Calculated properties

With r2SCAN meta-GGA, we obtain for Li3PS4 [Pna21] (temperature: 300) a lattice thermal conductivity along the most conductive direction at 300 K (BTE, r2SCAN) of 1.42 W m⁻¹ K⁻¹, a r2SCAN-BTE orientationally averaged lattice thermal conductivity at 300 K in the isotopically pure limit of 1.31 W m⁻¹ K⁻¹, a four-phonon scattering fraction for heat-carrying modes at 300 K from the Boltzmann transport equation with r2SCAN of 14 % and a phonon MFP at 50% of cumulative κL at 300 K from the Boltzmann transport equation with r2SCAN of 22.7 nm. Calculations on CuCoO2 delafossite (temperature: 300) with r2SCAN meta-GGA yield a lattice thermal conductivity along the most conductive direction at 300 K (BTE, r2SCAN) of 113.55 W m⁻¹ K⁻¹, a minimum over directions of the r2SCAN lattice thermal conductivity (LTC) at 300 K of 108.9 W m⁻¹ K⁻¹, a κL anisotropy (max/min) at 300 K from the r²SCAN phonon BTE of 1.04, a r2SCAN-BTE orientationally averaged lattice thermal conductivity at 300 K in the isotopically pure limit of 113.11 W m⁻¹ K⁻¹, an average phonon linewidth-to-frequency ratio at 300 K from the Boltzmann transport equation with r2SCAN of 1.3 % and a proportion of κL due to wave-like phonon tunnelling at 300 K (Boltzmann equation, r2SCAN) of 0.0 %. Calculations on K2NaAlF6 (dipotassium sodium aluminum hexafluoride) [Fm-3m, #225] (temperature: 300) with r2SCAN meta-GGA yield a lattice thermal conductivity along the most conductive direction at 300 K (BTE, r2SCAN) of 1.94 W m⁻¹ K⁻¹, a r2SCAN-BTE orientationally averaged lattice thermal conductivity at 300 K in the isotopically pure limit of 1.95 W m⁻¹ K⁻¹, a four-phonon scattering fraction for heat-carrying modes at 300 K from the Boltzmann transport equation with r2SCAN of 34 % and a phonon MFP at 50% of cumulative κL at 300 K from the Boltzmann transport equation with r2SCAN of 11.6 nm. Calculations on the barium indium telluride BaIn2Te4 [Cccm, #66] (temperature: 300, grain: 50) with r2SCAN meta-GGA yield a lattice thermal conductivity along the most conductive direction at 300 K (BTE, r2SCAN) of 1.80 W m⁻¹ K⁻¹, a minimum principal component of κph(300 K) from the BTE at the r²SCAN level of 0.97 W m⁻¹ K⁻¹, a κL anisotropy (max/min) at 300 K from the r²SCAN phonon BTE of 1.85, a r2SCAN-BTE orientationally averaged lattice thermal conductivity at 300 K in the isotopically pure limit of 1.26 W m⁻¹ K⁻¹, an average phonon linewidth-to-frequency ratio at 300 K from the Boltzmann transport equation with r2SCAN of 1.9 % and a proportion of κL due to wave-like phonon tunnelling at 300 K (Boltzmann equation, r2SCAN) of 5 %. With r2SCAN meta-GGA, we obtain for Li2HgSiO4 [Pnma, #62] (temperature: 300) a lattice thermal conductivity along the most conductive direction at 300 K (BTE, r2SCAN) of 4.45 W m⁻¹ K⁻¹, a r2SCAN-BTE orientationally averaged lattice thermal conductivity at 300 K in the isotopically pure limit of 3.26 W m⁻¹ K⁻¹, a four-phonon scattering fraction for heat-carrying modes at 300 K from the Boltzmann transport equation with r2SCAN of 15 % and a phonon MFP at 50% of cumulative κL at 300 K from the Boltzmann transport equation with r2SCAN of 16.5 nm. Calculations on the copper aluminum rhodium oxide Cu2AlRhO4 [P2/m, #10] (temperature: 300) with r2SCAN meta-GGA yield a lattice thermal conductivity along the most conductive direction at 300 K (BTE, r2SCAN) of 56.11 W m⁻¹ K⁻¹, a r2SCAN-BTE orientationally averaged lattice thermal conductivity at 300 K in the isotopically pure limit of 44.70 W m⁻¹ K⁻¹, a four-phonon scattering fraction for heat-carrying modes at 300 K from the Boltzmann transport equation with r2SCAN of 14 %, a phonon MFP at 50% of cumulative κL at 300 K from the Boltzmann transport equation with r2SCAN of 97.1 nm, an a-axis lattice thermal conductivity at 300 K (r2SCAN, phonon BTE) of 32.01 W m⁻¹ K⁻¹ and a phonon thermal conductivity along b at 300 K from r²SCAN Boltzmann transport calculations of 43.76 W m⁻¹ K⁻¹. With r2SCAN meta-GGA, we obtain for schiavinatoite (NbBO4) (temperature: 300, grain: 20) a lattice thermal conductivity along the most conductive direction at 300 K (BTE, r2SCAN) of 45.97 W m⁻¹ K⁻¹, a minimum principal component of κph(300 K) from the BTE at the r²SCAN level of 34.55 W m⁻¹ K⁻¹, a κL anisotropy (max/min) at 300 K from the r²SCAN phonon BTE of 1.33, a r2SCAN-BTE orientationally averaged lattice thermal conductivity at 300 K in the isotopically pure limit of 38.53 W m⁻¹ K⁻¹, an average phonon linewidth-to-frequency ratio at 300 K from the Boltzmann transport equation with r2SCAN of 0.7 % and a proportion of κL due to wave-like phonon tunnelling at 300 K (Boltzmann equation, r2SCAN) of 1 %. Calculations on LiBeSb [F-43m] (temperature: 300, grain: 50) with r2SCAN meta-GGA yield a lattice thermal conductivity along the most conductive direction at 300 K (BTE, r2SCAN) of 44.07 W m⁻¹ K⁻¹, a minimum principal component of κph(300 K) from the BTE at the r²SCAN level of 44.07 W m⁻¹ K⁻¹, a κL anisotropy (max/min) at 300 K from the r²SCAN phonon BTE of 1.00, a r2SCAN-BTE orientationally averaged lattice thermal conductivity at 300 K in the isotopically pure limit of 47.66 W m⁻¹ K⁻¹, an average phonon linewidth-to-frequency ratio at 300 K from the Boltzmann transport equation with r2SCAN of 0.9 % and a phonon MFP at 50% of cumulative κL at 300 K from the Boltzmann transport equation with r2SCAN of 245.8 nm. With r2SCAN meta-GGA, we obtain for CaBeZnAs2 [P3m1] (temperature: 300, grain: 50) a lattice thermal conductivity along the most conductive direction at 300 K (BTE, r2SCAN) of 5.64 W m⁻¹ K⁻¹, a r2SCAN-BTE orientationally averaged lattice thermal conductivity at 300 K in the isotopically pure limit of 4.82 W m⁻¹ K⁻¹, a four-phonon scattering fraction for heat-carrying modes at 300 K from the Boltzmann transport equation with r2SCAN of 7 %, a phonon MFP at 50% of cumulative κL at 300 K from the Boltzmann transport equation with r2SCAN of 35.3 nm and a κL/κL,bulk for a grain size of 50 nm (r2SCAN, 300 K) of 56 %. With r2SCAN meta-GGA, we obtain for the sodium zinc indium sulfide NaZn2InS4 [R-3m, #166] (temperature: 300) a lattice thermal conductivity along the most conductive direction at 300 K (BTE, r2SCAN) of 5.93 W m⁻¹ K⁻¹, a minimum over directions of the r2SCAN lattice thermal conductivity (LTC) at 300 K of 2.60 W m⁻¹ K⁻¹, a ratio of the largest to the smallest principal lattice thermal conductivity at 300 K calculated with r2SCAN of 2.3, a r2SCAN-BTE orientationally averaged lattice thermal conductivity at 300 K in the isotopically pure limit of 4.93 W m⁻¹ K⁻¹, a four-phonon scattering fraction for heat-carrying modes at 300 K from the Boltzmann transport equation with r2SCAN of 8 % and a phonon MFP at 50% of cumulative κL at 300 K from the Boltzmann transport equation with r2SCAN of 32.2 nm.